First-principles data

Within r2SCAN+U, YCuO3 in Pnma is found to have a net moment per formula unit of 0.00 μB. NiB in #63 was studied in DFT-PBEsol, where its magnetic moment equals 0.00 μB/formula unit. Within DFT-r2SCAN, CaOsSi3 in #107 is found to have a net magnetic moment of 0.00 μB/formula unit. GeMoO4 in #88 was studied in DFT-r2SCAN, where its total spin moment per formula unit equals 0.00 μB. Ba3SrN2F2 in #8 was studied in DFT-r2SCAN, where its magnetic moment equals 0.00 μB per formula unit. Within DFT-r2SCAN, GaSi2P in Pmm2 is found to have a net magnetic moment of 0.00 μB/formula unit. Hf2MnS4 in #12 was studied in r2SCAN-L (remark: other calculations of this phase find no net moment), where its net moment m per formula unit equals 3.94 μ_B. Li2CaGeO4 in #31 was studied in DFT-r2SCAN, where its net moment per formula unit equals 0.00 μB. Within DFT-r2SCAN, VZr2N3 in I4/mmm (remark: not the ground state) is found to have a net moment of 2.17 μB/formula unit. FeZnGaGe in #14 was studied in DFT-r2SCAN (remark: the magnetic order is undecided), where its total magnetic moment equals 0.00 μB per formula unit. beta-MoSi2 in P6222 was studied in DFT-r2SCAN, where its total spin moment per formula unit equals 0.00 μB. Within DFT-r2SCAN, ScCu4Sn in #216 is found to have a magnetic moment per formula unit of 0.00 μB. Within DFT-r2SCAN, CoRhZnTe in #115 is found to have a total magnetic moment of 0.00 μB per formula unit. Within r2SCAN+rVV10, B4C in #2 is found to have a total spin moment of 0.00 μB/formula unit. BiRuAl2O6 in R3 was studied in DFT-PBEsol (remark: another spin order may be lower), where its magnetic moment equals 1.03 μB per formula unit. Within DFT-r2SCAN, KCrSe2 in #166 (remark: the magnetic order is undecided) is found to have a total spin moment per formula unit of 3.0 μB.